Simulation summary

Ga3Ru [#136] by r2SCANh => calculated bandgap energy 0.97 eV
AlNiW2 [#25] by optB86b-vdW => formation energy 0.09 eV per atom
1:2 ordered perovskite barium magnesium niobium oxide, Tb_Ba center, 1a position with (x, y, z) = (0, 0, 0) by r2SCAN with HSE06 band edges (remark: further charges may be stable) => zero-phonon transition energy for hole capture by the q = 0 defect 3.82 eV, Franck-Condon shift dFC for capture of a hole by a center of charge 0 0.64 eV, mean phonon energy ħω for hole capture at q = 0 83 meV, crossing-point barrier for nonradiative multiphonon hole capture by the center in charge state 0 3.94 eV, Eem (radiative h⁺ capture, initial charge 0) 3.18 eV, PL FWHM (300 K, hole capture, initial charge 0) 0.57 eV
Co6Fe2NiY3 [#166] by r²SCAN => DOS within ~0.4 eV of EF 0.820 states/eV per atom, electron spin polarization in an energy window around EF -51.98 %, largest local spin magnetic moment μ_spin 2.779 Bohr magnetons
MgO2Zn [#26] by r²SCAN => maximum Pockels coefficient r_max 3.33 pm/V, (n³r)_max 21.2 pm/V, largest n³r divided by the dielectric constant along the field 2.76 pm/V
benitoite-type BaO9Si4 by r²SCAN => average volume per atom 12.3 A^3/atom
GeIn2Po [#122] by r2SCAN+rVV10 => average volume per atom 33.6 A^3/atom
Y2MoAl3 [R-3m], on the lattice of Sc2MoAl3 by PBEsol => room-temperature resistivity 47.9 μΩ·cm
Li2CuScO4 [I-4m2] by r²SCAN => average volume per atom 9.2 A^3/atom
Ag2GeMgTe4 [#82] by r²SCAN => density 5.35 g/cm^3, formation energy ΔEcp relative to the most competing phases 4 meV/atom, atomisation energy per atom 2.88 eV per atom
Zr2NiGeSi [C2/m] by r²SCAN => germanium 4p occupation number per atom 3.0, band center ε_4p − EF of occupied Ge states -3.33 eV, silicon 3p occupation number per atom 3.1, band center ε_3p − EF of occupied Si states -3.76 eV
CoFeSi2 [#4], (001)-oriented surface by r²SCAN => specific surface energy 2.18 J m⁻²
As2CrCuS6 [#15] by HSE06 => calculated smallest direct band-gap energy Eg,dir 1.73 eV
Nd3Se4 [I-43d] by r2SCAN+rVV10 => density 7.07 g/cm^3
CuLa2Sn6 [#38] by r²SCAN => N(EF) with SOC 0.24 per eV per atom
strontium chloride (111)/magnesium silicide (110) interface, fit 2 by r2SCAN+rVV10 with HSE06 band edges => valence-band offset (SrCl2 minus Mg2Si) -4.27 eV, conduction-band offset (SrCl2 minus Mg2Si) 1.84 eV
B3BaF12 [#176] by r²SCAN => net magnetization 0.047 T, spin polarization at the Fermi level -100 %
Pd4Ga3Al [R3] by r²SCAN => aluminum 3p occupation number per atom 2.0, band center ε_3p − EF of occupied Al states -4.02 eV
TaWFe4 [F-43m] by r²SCAN => reflectance at 450 nm 60 %, reflectance at 550 nm 59 %, reflectance at 633 nm 59 %, reflectance at 650 nm 59 %
amorphous alumina covered by Fe3Hf by r²SCAN (remark: a learned potential made the glass; this method failed a lab check: effective work function on HfO₂) => effective gate work function φm,eff 3.911 eV
CaHgO2 [#166] by r²SCAN => energy separation between the two highest valence bands 0.00 eV
MnNb3O6 [C2/m] by r²SCAN => hull distance 28 meV/atom, atomisation energy per atom 6.48 eV per atom, density 6.05 g/cm^3
TbHg(110)/K2HgO2(110) Schottky contact by r2SCAN+rVV10 with HSE06 band edges (remark: this method failed a lab check: a barrier's change between two metals on one substrate; 4f levels left out) => n-SBH 0.10 eV, p-SBH 3.19 eV
GaN2Ti [#156] by r²SCAN (remark: the magnetic order is undecided) => max. atomic moment 0.21 Bohr magnetons, net magnetization 0.01 T, abs((N_↑ − N_↓)/(N_↑ + N_↓)) at EF 1 %, E(lowest non-FM order) − E(FM) 2 meV per magnetic atom